SrPd2Au [R-3m] by DFT-r2SCAN => electric field gradient V_zz at Pd -9.97 ×10²¹ V/m², EFG asymmetry parameter η at the Pd site 0.53, size of the Pd NMR quadrupolar coupling C_Q 159 MHz, highest ν_NQR(Pd) 45.5 MHz
Fe₂I₈Sr [C2/m, no. 12] by r2SCAN+U+rVV10 => T_N 37 K, molecular-field ordering temperature 67 K, Weiss constant θ -103 K, width of the magnon spectrum 8.2 meV, maximum spin-wave velocity 4.1 km s⁻¹, lowest spin-wave speed c_min 1.8 km s⁻¹